* Li2TlAsBr6 (space group R-3, no. 148): r²SCAN+SOC conventional cell volume (hexagonal axes, Z = 3) 928.7 Å³, volume per atom 30.96 Å³
* MgPd2Sn (space group P4/mmm, no. 123): r²SCAN unit cell volume 67.12 Å³, number of formula units Z 1, volume per atom 16.78 Å³